Simulation summary

Li12Cl9IBr2 [C2/m] / PBE / unit cell volume 889.9 Å³ / number of formula units Z 2 / volume per atom 18.54 Å³
KNaInAl [I-4m2] / PBEsol / cell volume 203.7 Å³ / number of atoms in the cell 8
InBaSiH [P3m1] / HSE06 / conventional cell volume (Z = 1) 93.08 Å³
Co2YGe2 [P4/nmm] / r²SCAN+rVV10 / cell volume V (10 atoms) 153.1 Å³
Hg4MgO5 [I-4] / r2SCAN / unit cell volume 326.7 Å³ / number of atoms in the cell 20
Sb2S2Se [Immm] / PBEsol+D3(BJ) / volume of the unit cell 248.4 Å³ / number of formula units Z 2
AgTa [P4/mmm] / r2SCAN / volume of the conventional unit cell (Z = 1) 34.65 Å³
PbBa2As2 [Cmc21] / PBEsol / unit-cell volume (20 atoms) 655.4 Å³